DFT results

Compound; Symmetry; Method; Result
LaPtAl; Pnma; PET-OMAD-S (machine-learned potential); volume of the conventional unit cell (Z = 4) 252.5 Å³
U2Ir2In; P4/mbm; DFT (r2SCAN); volume of the conventional unit cell (Z = 2) 211.7 Å³
BaCuAs2; Cmcm; DFT (PBEsol); "volume of the conventional unit cell 350.8 Å³; number of formula units Z 4"
In4PAs2Sb; I-42m; DFT (r2SCAN); "volume of the conventional unit cell 468.9 Å³; number of formula units Z 2"
GaAl3PSb3; R3m; DFT (PBEsol); "volume of the conventional unit cell (hexagonal axes) 644.9 Å³; number of formula units Z 3"
CuPt; Pmma; DFT (PBEsol); volume of the conventional unit cell (Z = 2) 53.02 Å³
SiC3; I-42d; DFT (r2SCAN); "volume of the conventional unit cell 126.4 Å³; number of atoms in the cell 16"
In2Ga4Sb3As3; P3m1; PET-OMat-S (machine-learned potential); "volume of the conventional unit cell 346.7 Å³; number of formula units Z 1"
sinoite (disilicon dinitride oxide); -; vdW-DF3-opt2; "volume of the conventional unit cell 239.0 Å³; number of atoms in the cell 20; volume per atom 11.95 Å³"
Zr4SiGe3; Pmm2; DFT (PBE); "volume of the conventional unit cell 171.3 Å³; number of atoms in the cell 8"
Cr2Ni2AgAu3; Fmmm; MACE-MPA-0 (machine-learned potential); volume of the conventional unit cell (32 atoms) 497.3 Å³
BiGaO3; C2/m; DFT (PBE); volume of the conventional unit cell (Z = 4) 276.8 Å³